rock-salt PbTe (Fm-3m) / PET-MAD-S 1.6 (machine-learned potential) / cell volume (8 atoms): 281.0 Å³
PbSiGe2 (P3m1) / PBE / cell volume (4 atoms): 108.2 Å³
NbPb₂LaO₆ (No. 25) / PBE / cell volume (Z = 1): 183.5 Å³
CuAlSeS (Cc) / r2SCAN / cell volume: 317.8 Å³ / number of atoms in the cell: 16
PbCSi6 (R3m) / PBE / cell volume (hexagonal axes): 467.4 Å³ / number of atoms in the cell: 24 / volume per atom: 19.47 Å³
Sn₂TiSe₆ (No. 164) / PBE+D3(BJ) / cell volume: 215.1 Å³ / number of atoms in the cell: 9 / volume per atom: 23.90 Å³
SnCdAg₂Se₄ (No. 6) / HSE06 / cell volume (8 atoms): 231.3 Å³
CaCu2Sn2 (I4/mmm) / PBEsol / cell volume (Z = 2): 209.0 Å³